When BaZnPb [#194] is calculated with vdW-DF3-opt2, the conventional cell volume (6 atoms) is 194.9 Å³. We ran PET-MAD-S 1.6+D3(BJ) (machine-learned potential) on demicheleite-(I) (BiSI) [#62] and found that its conventional cell volume is 371.9 Å³ and its number of formula units Z is 4. When CuAl2-type FeGe2 is calculated with GGA-PBEsol, the conventional cell volume (Z = 4) is 164.6 Å³. When Ca5B3CN5 [#107] is calculated with r2SCAN+rVV10, the conventional cell volume (28 atoms) is 397.3 Å³. We ran LDA on AlSb [F-43m] and found that its conventional cell volume is 226.8 Å³, its number of formula units Z is 4 and its volume per atom is 28.36 Å³. When Sc3AlN4 [#166] is calculated with GGA-PBEsol, the conventional cell volume (hexagonal axes) is 251.4 Å³ and the number of formula units Z is 3. When HfPdGe [#62] is calculated with r²SCAN, the conventional cell volume is 201.1 Å³, the number of atoms in the cell is 12 and the volume per atom is 16.76 Å³. We ran GGA-PBE on NaMn2Br6 [#12] and found that its conventional cell volume (Z = 2) is 529.2 Å³.